Computed values

Within r²SCAN+rVV10, AsTeAt (P3m1) is found to have an electron eff. mass (ab plane) of 0.21 m₀ and an electron m* (∥ c) of 0.39 m₀.

Within r²SCAN+rVV10, RaSb2Th (#166) is found to have an electron eff. mass (ab plane) of 0.28 m₀ and an electron m* (∥ c) of 0.25 m₀.

Within r²SCAN+rVV10, Br5LaPm (#11) is found to have an electron effective mass along b of 1.1 m₀, an electron effective mass along a direction 3° from [101] of 3.3 m₀ and an electron effective mass along a direction 27° from [10−1] of 28 m₀.

CuPuCl4 (C2/c) was studied in r²SCAN+rVV10, where its electron m* (∥ c) equals 4.8 m₀ and its electron effective mass along b equals 5.6 m₀.